First-principles data

When C8H12Br2Se (C2/c) is calculated with r2SCAN+rVV10, the volume of the conventional unit cell is 959.6 Å³ and the number of atoms in the cell is 92. We ran DFT-PBEsol on MnPdPtFe (#119) (remark: not the ground state) and found that its volume of the conventional unit cell (Z = 2) is 109.9 Å³ and its volume per atom is 13.73 Å³. We ran DFT (r2SCAN) on SnRbF$_3$ (#59) and found that its volume of the conventional unit cell is 217.1 Å³ and its number of atoms in the cell is 10. We ran Stillinger-Weber (force field) on ordered Cd$_{0.4}$Hg$_{0.4}$Zn$_{0.2}$Se$_{0.6}$S$_{0.4}$ (#8) and found that its volume of the conventional unit cell is 511.9 Å³ and its number of atoms in the cell is 20. We ran PET-OMAD-S (machine-learned potential) on ordered Ge$_{0.75}$Si$_{0.25}$ (#156) and found that its volume of the conventional unit cell (8 atoms) is 175.7 Å³. When Ga$_5$Sc$_4$Si$_3$ (#8) is calculated with hybrid DFT (HSE06), the volume of the conventional unit cell (24 atoms) is 425.3 Å³. We ran DFT (r2SCAN) on NbVCN (#160) and found that its volume of the conventional unit cell (hexagonal axes) is 121.6 Å³, its number of atoms in the cell is 12 and its volume per atom is 10.14 Å³. We ran DFT (r2SCAN) on Ba3MnGe (P4/nmm) and found that its volume of the conventional unit cell (Z = 2) is 449.0 Å³. We ran DFT-PBEsol on Na5LiSb2 (P4/mmm) and found that its volume of the conventional unit cell (8 atoms) is 200.2 Å³. We ran DFT-PBEsol on Mg$_3$Ca$_4$ (#148) and found that its volume of the conventional unit cell (hexagonal axes) is 1329 Å³ and its number of atoms in the cell is 42. When TlCrSe$_2$O$_8$ (#147) is calculated with DFT (r2SCAN), the volume of the conventional unit cell (Z = 1) is 180.6 Å³. We ran DFT (r2SCAN) on Hf2TaVGe2 (Immm) and found that its volume of the conventional unit cell (Z = 2) is 207.0 Å³.